According to r2SCAN+rVV10, K<sub>5</sub>Te<sub>3</sub> (I4/m, No. 87) has an E above hull of 0.0 meV per atom, a cohesive energy of 2.69 eV atom⁻¹, a volumetric mass density of 3.24 g cm⁻³ and a ΔE<sub>f</sub> with SOC of -1.172 eV atom⁻¹.

According to r2SCAN+rVV10, C<sub>7</sub>H<sub>7</sub>NO<sub>5</sub>S (P-1, No. 2) has an E above hull of 394 meV per atom, a cohesive energy of 4.72 eV atom⁻¹ and a volumetric mass density of 1.73 g cm⁻³.

According to r2SCAN+U, LiAg<sub>2</sub>PuO<sub>4</sub> (P2/m, No. 10) has an E above hull of 44 meV per atom and a volumetric mass density of 7.65 g cm⁻³.

At the r2SCAN+U+rVV10 level, KTl<sub>2</sub>TiBr<sub>6</sub> (P-1, No. 2) shows an E above hull of 19 meV per atom, a volumetric mass density of 4.88 g cm⁻³ and a ΔE<sub>f</sub> with SOC of -1.299 eV atom⁻¹.

At the r2SCAN+U level, MnOF (R-3m, No. 166) shows an E above hull of 235 meV per atom and a volumetric mass density of 4.91 g cm⁻³.

According to r2SCAN, In<sub>5</sub>GaS<sub>7</sub> (P2<sub>1</sub>/m, No. 11) has an E above hull of 67 meV per atom, a cohesive energy of 3.41 eV atom⁻¹ and a volumetric mass density of 4.84 g cm⁻³.

According to r2SCAN, Cs<sub>3</sub>EuF<sub>7</sub> (Cm, No. 8) has an E above hull of 5 meV per atom, a cohesive energy of 4.03 eV atom⁻¹ and a volumetric mass density of 4.30 g cm⁻³.

At the r2SCAN level, Heusler YbNi<sub>2</sub>Sn shows an E above hull of 124 meV per atom, a cohesive energy of 3.97 eV atom⁻¹, a volumetric mass density of 10.42 g cm⁻³ and a ΔE<sub>f</sub> with SOC of -0.356 eV atom⁻¹.

At the r2SCAN+rVV10 level, Cs<sub>3</sub>PmEr<sub>2</sub>S<sub>6</sub> (C2/m, No. 12) (remark: 4f levels left out) shows an E above hull of 6 meV per atom and a volumetric mass density of 5.15 g cm⁻³.

According to r2SCAN+rVV10, AgGeTe<sub>3</sub> (Cc, No. 9) has an E above hull of 3 meV per atom, a cohesive energy of 3.00 eV atom⁻¹, a volumetric mass density of 6.07 g cm⁻³ and a ΔE<sub>f</sub> with SOC of -0.046 eV atom⁻¹.

At the r2SCAN level, K2O12PdU3 (R-3m, #166) shows an E above hull of 79 meV per atom, a cohesive energy of 5.72 eV atom⁻¹, a volumetric mass density of 5.69 g cm⁻³ and a ΔE<sub>f</sub> with SOC of -2.643 eV atom⁻¹.

According to r2SCAN+rVV10, LaNpBr<sub>6</sub> (P-6, No. 174) has an E above hull of 27 meV per atom, a cohesive energy of 4.35 eV atom⁻¹, a volumetric mass density of 5.86 g cm⁻³ and a ΔE<sub>f</sub> with SOC of -2.062 eV atom⁻¹.

At the r2SCAN level, SrAgSbS<sub>3</sub> (P2<sub>1</sub>/m, No. 11) shows an E above hull of 99 meV per atom, a cohesive energy of 3.59 eV atom⁻¹, a volumetric mass density of 4.72 g cm⁻³ and a ΔE<sub>f</sub> with SOC of -0.907 eV atom⁻¹.

At the r2SCAN+rVV10 level, C<sub>16</sub>H<sub>21</sub>BrO (P2<sub>1</sub>, No. 4) shows an E above hull of 150 meV per atom, a cohesive energy of 4.64 eV atom⁻¹ and a volumetric mass density of 1.47 g cm⁻³.

According to r2SCAN+rVV10, RbAg<sub>2</sub>PSe<sub>3</sub>S (Cm, No. 8) has an E above hull of 13 meV per atom, a cohesive energy of 3.23 eV atom⁻¹ and a volumetric mass density of 5.00 g cm⁻³.

According to r2SCAN, AuCrGeSe<sub>3</sub> (Cmcm, No. 63) has an E above hull of 81 meV per atom, a cohesive energy of 3.46 eV atom⁻¹, a volumetric mass density of 7.17 g cm⁻³ and a ΔE<sub>f</sub> with SOC of -0.394 eV atom⁻¹.

At the r2SCAN level, Cs<sub>2</sub>HfW<sub>3</sub>O<sub>12</sub> (C2, No. 5) shows an E above hull of 0.0 meV per atom, a cohesive energy of 6.30 eV atom⁻¹, a volumetric mass density of 6.87 g cm⁻³ and a ΔE<sub>f</sub> with SOC of -2.642 eV atom⁻¹.

At the r2SCAN+U level, La6PuO12 (R-3) shows an E above hull of 0.0 meV per atom and a volumetric mass density of 6.69 g cm⁻³.

According to r2SCAN+U, PuTaO<sub>6</sub> (C2/m, No. 12) has an E above hull of 255 meV per atom and a volumetric mass density of 7.41 g cm⁻³.

At the r2SCAN+U+rVV10 level, V<sub>3</sub>BrCl<sub>7</sub> (Cm, No. 8) shows an E above hull of 12 meV per atom and a volumetric mass density of 3.10 g cm⁻³.

According to r2SCAN+U, calcium copper oxychloride (Ca<sub>2</sub>CuO<sub>2</sub>Cl<sub>2</sub>) (I4/mmm, No. 139) has an E above hull of 0.0 meV per atom and a volumetric mass density of 3.63 g cm⁻³.

At the r2SCAN+rVV10 level, NpS<sub>2</sub>Cl<sub>2</sub> (C2/m, No. 12) shows an E above hull of 58 meV per atom, a cohesive energy of 4.41 eV atom⁻¹, a volumetric mass density of 4.69 g cm⁻³ and a ΔE<sub>f</sub> with SOC of -1.658 eV atom⁻¹.

At the r2SCAN+U level, Fe<sub>2</sub>HfSnO<sub>6</sub> (P1, No. 1) shows an E above hull of 35 meV per atom, a volumetric mass density of 7.20 g cm⁻³ and a ΔE<sub>f</sub> with SOC of -2.299 eV atom⁻¹.

According to r2SCAN+U, Na2MgMnCl6 (R3) has an E above hull of 27 meV per atom and a volumetric mass density of 2.48 g cm⁻³.

According to r2SCAN, ScNbNi2Sn2 (R3m) has an E above hull of 0.0 meV per atom, a cohesive energy of 4.96 eV atom⁻¹, a volumetric mass density of 7.48 g cm⁻³ and a ΔE<sub>f</sub> with SOC of -0.579 eV atom⁻¹.

At the r2SCAN+rVV10 level, Rb<sub>2</sub>SrCaAs<sub>2</sub> (P-4m2, No. 115) shows an E above hull of 26 meV per atom, a cohesive energy of 2.99 eV atom⁻¹ and a volumetric mass density of 3.39 g cm⁻³.

At the r2SCAN+rVV10 level, Tc<sub>2</sub>Br<sub>3</sub>F<sub>3</sub> (P2/c, No. 13) shows an E above hull of 64 meV per atom, a cohesive energy of 3.87 eV atom⁻¹ and a volumetric mass density of 4.52 g cm⁻³.

According to r2SCAN+rVV10, Sr<sub>5</sub>PoSe<sub>4</sub> (I4/m, No. 87) has an E above hull of 31 meV per atom, a cohesive energy of 4.53 eV atom⁻¹, a volumetric mass density of 4.96 g cm⁻³ and a ΔE<sub>f</sub> with SOC of -2.209 eV atom⁻¹.

According to r2SCAN+U, SrUVO6 (P312) has an E above hull of 109 meV per atom and a volumetric mass density of 5.92 g cm⁻³.

According to r2SCAN, K<sub>2</sub>Y<sub>2</sub>NpO<sub>6</sub> (C2/m, No. 12) has an E above hull of 53 meV per atom, a cohesive energy of 6.00 eV atom⁻¹, a volumetric mass density of 4.97 g cm⁻³ and a ΔE<sub>f</sub> with SOC of -3.146 eV atom⁻¹.

According to r2SCAN+rVV10, CsPuSn2Br8 (P-1) has an E above hull of 82 meV per atom, a cohesive energy of 3.29 eV atom⁻¹, a volumetric mass density of 4.72 g cm⁻³ and a ΔE<sub>f</sub> with SOC of -1.337 eV atom⁻¹.

At the r2SCAN+rVV10 level, CsBe<sub>2</sub>SbBr<sub>8</sub> (R-3, No. 148) shows an E above hull of 40 meV per atom, a cohesive energy of 3.06 eV atom⁻¹, a volumetric mass density of 4.25 g cm⁻³ and a ΔE<sub>f</sub> with SOC of -1.121 eV atom⁻¹.